First-principles data

formula, space group, theory, result
LaOsRhB2, "F222, orthorhombic", r2SCAN meta-GGA, E_above_hull 0.0 meV per atom; E_coh 6.67 eV per atom; DOS(EF) 0.25 per eV per atom; bare Sommerfeld coefficient 2.90 mJ/(mol K²); theoretical density 9.84 g cm⁻³; formation energy per atom including spin-orbit coupling -0.682 eV per atom
Y5Pt2Au2, "Cmce, orthorhombic", r2SCAN meta-GGA, E_above_hull 32 meV per atom; E_coh 5.34 eV per atom; DOS(EF) 0.73 per eV per atom; bare Sommerfeld coefficient 15.48 mJ/(mol K²); theoretical density 9.36 g cm⁻³; formation energy per atom including spin-orbit coupling -1.040 eV per atom
CrPtGa, "Cm, monoclinic", r2SCAN meta-GGA, E_above_hull 112 meV per atom; E_coh 4.45 eV per atom; DOS(EF) 0.32 per eV per atom; bare Sommerfeld coefficient 2.25 mJ/(mol K²); theoretical density 12.02 g cm⁻³; formation energy per atom including spin-orbit coupling -0.429 eV per atom
IrNi, "P4/mmm, tetragonal", PBEsol+DMFT, Sommerfeld coefficient γ 5.998 mJ/(mol K²)
GaSnS3, "P21, monoclinic", r²SCAN+rVV10, E_above_hull 95 meV per atom; E_coh 3.73 eV per atom; DOS(EF) 0.20 per eV per atom; bare Sommerfeld coefficient 2.30 mJ/(mol K²); theoretical density 4.12 g cm⁻³; formation energy per atom including spin-orbit coupling -0.578 eV per atom
Sr16Cu8O16(BO3)(CO3)7, "P1, triclinic", r2SCAN meta-GGA, E_above_hull 22 meV per atom; E_coh 5.47 eV per atom; DOS(EF) 0.06 per eV per atom; bare Sommerfeld coefficient 10.1 mJ/(mol K²); theoretical density 4.88 g cm⁻³
Sr3CeTi4O12, Pm, r²SCAN+U, E_above_hull 0.0 meV per atom; DOS(EF) 0.15 per eV per atom; bare Sommerfeld coefficient 7.2 mJ/(mol K²); theoretical density 5.45 g cm⁻³
La4RuIr2, "C2/m, monoclinic", r2SCAN meta-GGA, E_above_hull 19 meV per atom; E_coh 5.76 eV per atom; DOS(EF) 0.52 per eV per atom; bare Sommerfeld coefficient 8.54 mJ/(mol K²); theoretical density 9.68 g cm⁻³; formation energy per atom including spin-orbit coupling -0.565 eV per atom
Ti3InAl4N8, "P3m1, trigonal", PBEsol+DMFT, Sommerfeld coefficient γ 41.46 mJ/(mol K²)
SrLaMgRuO6, "P21, monoclinic", "a learned potential, harmonic, on a structure that the potential relaxed and DFT didn't", edge ratio ν_high/ν_low of the lowest-lying vibrational band gap predicted by an ML potential (1 for a gapless spectrum) 1.08; zero-point energy from a machine-learned potential 63.1 meV per atom; vibrational entropy at 298 K from a machine-learning potential 204 J/(mol K)
Pd8BiTe2, C2/m, r2SCAN meta-GGA, E_above_hull 19 meV per atom; E_coh 3.87 eV per atom; DOS(EF) 0.41 per eV per atom; bare Sommerfeld coefficient 10.6 mJ/(mol K²); theoretical density 11.28 g cm⁻³; formation energy per atom including spin-orbit coupling -0.239 eV per atom
Mg8IrAg2, "Immm, orthorhombic", r2SCAN meta-GGA, E_above_hull 41 meV per atom; E_coh 2.60 eV per atom; DOS(EF) 0.30 per eV per atom; bare Sommerfeld coefficient 7.8 mJ/(mol K²); theoretical density 4.77 g cm⁻³; formation energy per atom including spin-orbit coupling -0.181 eV per atom
CaCoSi3, "I4mm, tetragonal", r2SCAN meta-GGA, E_above_hull 66 meV per atom; E_coh 4.58 eV per atom; DOS(EF) 0.39 per eV per atom; bare Sommerfeld coefficient 4.60 mJ/(mol K²); theoretical density 3.88 g cm⁻³
Sc3HfZr4N8, "R-3m, rhombohedral", r2SCAN meta-GGA, E_above_hull 10 meV per atom; E_coh 7.03 eV per atom; DOS(EF) 0.24 per eV per atom; bare Sommerfeld coefficient 8.8 mJ/(mol K²); theoretical density 7.00 g cm⁻³; formation energy per atom including spin-orbit coupling -2.061 eV per atom
Sr2SnO4 (strontium orthostannate), "P42/ncm, tetragonal", r2SCAN meta-GGA, "CV,m at 50 K 30.1 J/(mol K); CV,m at 100 K 75.6 J/(mol K); CV,m at 200 K 123.2 J/(mol K); CV,m at 298 K 144.9 J/(mol K); CV,m at 600 K 165.9 J/(mol K); CV,m at 1000 K 171.5 J/(mol K)"
CaY2O4, Fd-3m, r2SCAN meta-GGA, "CV,m at 50 K 17.5 J/(mol K); CV,m at 100 K 56.7 J/(mol K); CV,m at 200 K 116.9 J/(mol K); CV,m at 298 K 142.8 J/(mol K); CV,m at 600 K 165.9 J/(mol K); CV,m at 1000 K 171.5 J/(mol K)"